Compound, Space group, Theory, Result, experimental value
tetragonal CaY2Sn9, No. 123, r2SCAN meta-GGA, energy above the convex hull 68 meV atom⁻¹; cohesive energy of the solid 3.69 eV per atom; N(E_F) 0.54 per eV per atom; unrenormalised electronic heat capacity coefficient 15.2 mJ/(mol K²); volumetric mass density 6.81 g/cm³; formation energy with SOC -0.387 eV per atom, -
Nb2CrFe3, R-3m, r2SCAN meta-GGA, energy above the convex hull 46 meV atom⁻¹; cohesive energy of the solid 5.04 eV per atom; N(E_F) 0.84 per eV per atom; unrenormalised electronic heat capacity coefficient 11.82 mJ/(mol K²); volumetric mass density 8.26 g/cm³, -
cubic V6RuGe, No. 200, r2SCAN meta-GGA, energy above the convex hull 31 meV atom⁻¹; cohesive energy of the solid 5.11 eV per atom; N(E_F) 0.79 per eV per atom; unrenormalised electronic heat capacity coefficient 14.80 mJ/(mol K²); volumetric mass density 7.48 g/cm³, -
hexagonal Sr2LaZn6, No. 191, r2SCAN meta-GGA, energy above the convex hull 21 meV atom⁻¹; cohesive energy of the solid 2.09 eV per atom; N(E_F) 0.83 per eV per atom; unrenormalised electronic heat capacity coefficient 17.55 mJ/(mol K²); volumetric mass density 5.37 g/cm³, -
tetragonal RhIr2Al3, No. 123, r2SCAN meta-GGA, energy above the convex hull 1 meV atom⁻¹; cohesive energy of the solid 6.16 eV per atom; N(E_F) 0.21 per eV per atom; unrenormalised electronic heat capacity coefficient 2.94 mJ/(mol K²); volumetric mass density 11.79 g/cm³; formation energy with SOC -1.063 eV per atom, -
tetragonal Mn2NiRh9, No. 123, r2SCAN meta-GGA, energy above the convex hull 30 meV atom⁻¹; cohesive energy of the solid 5.14 eV per atom; N(E_F) 1.08 per eV per atom; unrenormalised electronic heat capacity coefficient 30.5 mJ/(mol K²); volumetric mass density 11.21 g/cm³, -
monoclinic La6Ir3Pd, No. 11, r2SCAN meta-GGA, energy above the convex hull 3 meV atom⁻¹; cohesive energy of the solid 5.65 eV per atom; N(E_F) 0.63 per eV per atom; unrenormalised electronic heat capacity coefficient 14.8 mJ/(mol K²); volumetric mass density 8.55 g/cm³; formation energy with SOC -0.722 eV per atom, -
monoclinic Sr2Cu, No. 12, r2SCAN+rVV10, energy above the convex hull 11 meV atom⁻¹; cohesive energy of the solid 2.70 eV per atom; N(E_F) 0.64 per eV per atom; unrenormalised electronic heat capacity coefficient 4.53 mJ/(mol K²); volumetric mass density 3.49 g/cm³, -
tetragonal Ba2Al7Sn, No. 115, r2SCAN meta-GGA, energy above the convex hull 29 meV atom⁻¹; cohesive energy of the solid 3.53 eV per atom; N(E_F) 0.22 per eV per atom; unrenormalised electronic heat capacity coefficient 5.3 mJ/(mol K²); volumetric mass density 3.93 g/cm³; formation energy with SOC -0.286 eV per atom, -
orthorhombic ScMnRu, No. 74, r2SCAN meta-GGA, energy above the convex hull 6 meV atom⁻¹; cohesive energy of the solid 4.90 eV per atom; N(E_F) 0.71 per eV per atom; unrenormalised electronic heat capacity coefficient 5.04 mJ/(mol K²); volumetric mass density 6.88 g/cm³, -
orthorhombic Zr2Ti3In3, No. 71, r2SCAN meta-GGA, energy above the convex hull 52 meV atom⁻¹; cohesive energy of the solid 4.34 eV per atom; N(E_F) 0.58 per eV per atom; unrenormalised electronic heat capacity coefficient 10.88 mJ/(mol K²); volumetric mass density 6.83 g/cm³, -
orthorhombic Ta2V3Mo3, No. 71, r2SCAN meta-GGA, energy above the convex hull 105 meV atom⁻¹; cohesive energy of the solid 5.92 eV per atom; N(E_F) 0.92 per eV per atom; unrenormalised electronic heat capacity coefficient 17.36 mJ/(mol K²); volumetric mass density 10.91 g/cm³; formation energy with SOC -0.068 eV per atom, -
hexagonal Y3Mg3Ir2Ag, No. 189, r2SCAN meta-GGA, energy above the convex hull 12 meV atom⁻¹; cohesive energy of the solid 4.40 eV per atom; N(E_F) 0.64 per eV per atom; unrenormalised electronic heat capacity coefficient 13.50 mJ/(mol K²); volumetric mass density 7.22 g/cm³; formation energy with SOC -0.549 eV per atom, -
tetragonal YFe2GeP, No. 107, r2SCAN meta-GGA, energy above the convex hull 137 meV atom⁻¹; cohesive energy of the solid 4.80 eV per atom; N(E_F) 0.45 per eV per atom; unrenormalised electronic heat capacity coefficient 5.30 mJ/(mol K²); volumetric mass density 6.47 g/cm³, -
orthorhombic Ti6VGa, No. 38, r2SCAN meta-GGA, energy above the convex hull 45 meV atom⁻¹; cohesive energy of the solid 4.58 eV per atom; N(E_F) 0.80 per eV per atom; unrenormalised electronic heat capacity coefficient 15.12 mJ/(mol K²); volumetric mass density 5.04 g/cm³, -
tetragonal LaRh2Ga2, No. 139, r2SCAN meta-GGA, energy above the convex hull 0.0 meV atom⁻¹; cohesive energy of the solid 5.00 eV per atom; N(E_F) 0.43 per eV per atom; unrenormalised electronic heat capacity coefficient 5.05 mJ/(mol K²); volumetric mass density 8.54 g/cm³, -
tetragonal La2PdAu3In4, No. 115, r2SCAN meta-GGA, energy above the convex hull 35 meV atom⁻¹; cohesive energy of the solid 3.88 eV per atom; N(E_F) 0.57 per eV per atom; unrenormalised electronic heat capacity coefficient 13.4 mJ/(mol K²); volumetric mass density 9.98 g/cm³; formation energy with SOC -0.714 eV per atom, -
LaNi2, P6/mmm, r2SCAN meta-GGA, energy above the convex hull 13 meV atom⁻¹; cohesive energy of the solid 4.68 eV per atom; N(E_F) 0.43 per eV per atom; unrenormalised electronic heat capacity coefficient 3.06 mJ/(mol K²); volumetric mass density 7.41 g/cm³, LaNi2 (phase not stated): Sommerfeld coefficient 12.519 mJ/(mol K²) (low-temperature heat capacity)
trigonal Rb2Hg7, No. 164, r2SCAN meta-GGA, energy above the convex hull 0.0 meV atom⁻¹; cohesive energy of the solid 0.77 eV per atom; N(E_F) 0.32 per eV per atom; unrenormalised electronic heat capacity coefficient 6.75 mJ/(mol K²); volumetric mass density 9.26 g/cm³; formation energy with SOC -0.247 eV per atom, -
A15 Cr3Ir, -, r2SCAN meta-GGA, energy above the convex hull 89 meV atom⁻¹; cohesive energy of the solid 4.43 eV per atom; N(E_F) 0.94 per eV per atom; unrenormalised electronic heat capacity coefficient 8.88 mJ/(mol K²); volumetric mass density 11.03 g/cm³; formation energy with SOC -0.044 eV per atom, -
monoclinic Mg17PdGa11, No. 8, r2SCAN meta-GGA, energy above the convex hull 45 meV atom⁻¹; cohesive energy of the solid 2.38 eV per atom; N(E_F) 0.35 per eV per atom; unrenormalised electronic heat capacity coefficient 24.4 mJ/(mol K²); volumetric mass density 3.89 g/cm³, -
tetragonal Cr2MnPt9, No. 123, r2SCAN meta-GGA, energy above the convex hull 0.0 meV atom⁻¹; cohesive energy of the solid 5.51 eV per atom; N(E_F) 0.95 per eV per atom; unrenormalised electronic heat capacity coefficient 26.9 mJ/(mol K²); volumetric mass density 17.81 g/cm³; formation energy with SOC -0.378 eV per atom, -
hexagonal Sc2CrAl3, No. 194, r2SCAN meta-GGA, energy above the convex hull 0.0 meV atom⁻¹; cohesive energy of the solid 4.18 eV per atom; N(E_F) 0.31 per eV per atom; unrenormalised electronic heat capacity coefficient 4.38 mJ/(mol K²); volumetric mass density 3.44 g/cm³, -
cubic Mn6Ni16As7, No. 225, r2SCAN meta-GGA, energy above the convex hull 4 meV atom⁻¹; cohesive energy of the solid 4.23 eV per atom; N(E_F) 0.42 per eV per atom; unrenormalised electronic heat capacity coefficient 28.7 mJ/(mol K²); volumetric mass density 8.33 g/cm³, -